DFT results

R-3c AlF3(0001) on R-3c Ga2O3(0001), fit 3 was studied in r²SCAN+rVV10, where its ideal work of separation equals 1.81 J/m², its minimum distance across the interface d$_{min}$ equals 1.88 Å and its interface dipole Δ equals 2.19 eV.
Y$_{2}$Ti$_{2}$O$_{7}$(110) (Fd-3m) deposited on BaTiO$_{3}$(110) (P4mm) was studied in r²SCAN+rVV10, where its ideal work of separation equals 1.30 J/m², its minimum distance across the interface d$_{min}$ equals 1.77 Å and its interface dipole Δ equals -0.06 eV.
La$_{2}$O$_{2}$Te(101) (I4/mmm) deposited on Mg$_{3}$BN$_{3}$(10-10) (P6$_{3}$/mmc) was studied in r²SCAN+rVV10, where its ideal work of separation equals 0.99 J/m², its minimum distance across the interface d$_{min}$ equals 1.96 Å and its interface dipole Δ equals -0.72 eV.
Within r²SCAN+rVV10, P-4m2 AlGaAs2(112) [zincblende (110)] on Fd-3m MgAl2O4(110) is found to have an ideal work of separation of 1.40 J/m², a minimum distance across the interface d$_{min}$ of 1.80 Å and an interface dipole Δ of 1.39 eV.
Co$_{2}$MnGe(100) (Fm-3m) deposited on TaN(10-10) (P-6m2) was studied in r²SCAN+rVV10, where its ideal work of separation equals 3.90 J/m², its minimum distance across the interface d$_{min}$ equals 1.84 Å and its contact potential difference V$_{CPD}$ equals -1.13 eV.
ZrO$_{2}$(001) (P4$_{2}$/nmc) deposited on TiNiSn(100) (F-43m) was studied in r²SCAN+rVV10, where its ideal work of separation equals 1.68 J/m², its minimum distance across the interface d$_{min}$ equals 1.88 Å and its interface dipole Δ equals -0.21 eV.
Within r²SCAN+rVV10, Ag$_{2}$SO$_{4}$(111) (Fddd) deposited on LuTaO$_{4}$(010) (P2/c) is found to have an ideal work of separation of 0.61 J/m², a minimum distance across the interface d$_{min}$ of 2.37 Å and an interface dipole Δ of -0.37 eV.
Within r²SCAN+rVV10, I-4 ZnIn2Se4(100) on P-4m2 InGaAs2(001) [zincblende (100)] is found to have an ideal work of separation of 0.496 J/m², a minimum distance across the interface d$_{min}$ of 2.65 Å and an interface dipole Δ of 1.21 eV.
P63/mmc WS2(0001) on R-3m AgInO2(11-20) was studied in r²SCAN+rVV10, where its ideal work of separation equals 0.47 J/m², its minimum distance across the interface d$_{min}$ equals 2.82 Å and its interface dipole Δ equals -0.24 eV.
Pt(100) (Fm-3m) deposited on Ca$_{3}$Ti$_{2}$O$_{7}$(100) (Cmc2$_{1}$) was studied in r²SCAN+rVV10 (remark: this method failed a lab check: work of separation), where its ideal work of separation equals 1.55 J/m².
Within r²SCAN+rVV10, Ta$_{4}$AlC$_{3}$(0001) (P6$_{3}$/mmc) deposited on WS$_{2}$(0001) (P6$_{3}$/mmc), lattice match 2 (remark: this method failed a lab check: work of separation) is found to have an ideal work of separation of 1.38 J/m².
Li(100) (Im-3m) deposited on NbRh$_{3}$(100) (Pm-3m) was studied in r²SCAN+rVV10, where its ideal work of separation equals 2.77 J/m², its minimum distance across the interface d$_{min}$ equals 2.52 Å and its contact potential difference V$_{CPD}$ equals -1.54 eV.
I41/a BaMoO4(101) on R3m InSe(0001) was studied in r²SCAN+rVV10, where its ideal work of separation equals 0.23 J/m², its minimum distance across the interface d$_{min}$ equals 3.15 Å and its interface dipole Δ equals -0.26 eV.
CdS(110) (F-43m) deposited on AgLaOS(102) (P4/nmm) was studied in r²SCAN+rVV10, where its ideal work of separation equals 0.81 J/m², its minimum distance across the interface d$_{min}$ equals 2.25 Å and its interface dipole Δ equals 0.97 eV.
Within r²SCAN+rVV10, a film of Pd(001) on pseudobrookite-type Ta$_{3}$N$_{5}$(110) (remark: this method failed its lab check) is found to have an ideal work of separation of 2.09 J/m², a work of adhesion (limited to the metal's work of cohesion) of 2.09 J/m² and a Young contact angle θ$_{Y}$ of 90 degrees.
Within r²SCAN+rVV10, TiAlN$_{2}$(001) (P4/mmm) [rock salt (100)] deposited on Mg(0001) (P6$_{3}$/mmc), lattice match 2 is found to have an ideal work of separation of 1.39 J/m², a minimum distance across the interface d$_{min}$ of 2.37 Å and a contact potential difference V$_{CPD}$ of -2.19 eV.